Simulation summary

Crystal  Symmetry  Theory  Result  measured
NaV(SO4)2  R-3  r²SCAN+U  energy above hull 18 meV/atom; density 3.09 g/cm³  -
Cs4Mg3F10  Cmce  r2SCAN  energy above hull 0.0 meV/atom; cohesive energy 4.42 eV/atom; density 4.34 g/cm³  -
NaAgSrI4  Imma  r²SCAN+rVV10  energy above hull 31 meV/atom; cohesive energy 3.02 eV/atom; density 4.44 g/cm³; formation energy with spin-orbit coupling -1.283 eV/atom  -
LiCuAl2S4  I-4  r2SCAN  energy above hull 6 meV/atom; cohesive energy 4.28 eV/atom; density 2.77 g/cm³  -
Y2(CO3)3 (diyttrium tricarbonate)  I213  r2SCAN  energy above hull 0.0 meV/atom; cohesive energy 6.48 eV/atom; density 3.13 g/cm³  -
C10H18F6N4Si  P21/c  r²SCAN+rVV10  energy above hull 163 meV/atom; cohesive energy 4.53 eV/atom; density 1.71 g/cm³  -
cubic perovskite strontium metasilicate  -  r2SCAN  energy above hull 278 meV/atom; cohesive energy 5.99 eV/atom; density 5.55 g/cm³  SrSiO3 (monoclinic, C2/c): density = 3.65 g/cm³
InGaTiF6  C2  r²SCAN+U  energy above hull 150 meV/atom; density 3.35 g/cm³  -
C20H20MnN2O8  P-1  r²SCAN+rVV10  energy above hull 194 meV/atom; cohesive energy 5.03 eV/atom; density 1.72 g/cm³  -
AgSbBr6  P42/m  r²SCAN+rVV10  energy above hull 0.0 meV/atom; cohesive energy 2.32 eV/atom; density 4.97 g/cm³; formation energy with spin-orbit coupling -0.457 eV/atom  -
Ac2IF5  Immm  r2SCAN  energy above hull 38 meV/atom; cohesive energy 5.69 eV/atom; density 6.64 g/cm³; formation energy with spin-orbit coupling -4.093 eV/atom  -
LiBC4N4 (LiTCB)  P-43m  r2SCAN  energy above hull 442 meV/atom; cohesive energy 5.77 eV/atom; density 1.22 g/cm³  density = 1.228 g/cm³ (cubic, calculated from X-ray cell)
KLu(SeO4)2  R-3  r2SCAN  energy above hull 5 meV/atom; cohesive energy 4.41 eV/atom; density 4.51 g/cm³  -
alpha-silver antimony disulfide  C2/c  r2SCAN  energy above hull 0.0 meV/atom; cohesive energy 3.09 eV/atom; density 5.02 g/cm³; formation energy with spin-orbit coupling -0.257 eV/atom  density = 5.29 g/cm³ (miargyrite, X-ray density from unit cell); AgSbS2 (phase not stated): formation enthalpy = -103 kJ/mol (298 K, EMF)
K5CuO2(CO3)  Aem2  r2SCAN  energy above hull 18 meV/atom; cohesive energy 4.03 eV/atom; density 2.40 g/cm³  -
CaZrTi2O7  C2  r2SCAN  energy above hull 58 meV/atom; cohesive energy 6.81 eV/atom; density 3.64 g/cm³  -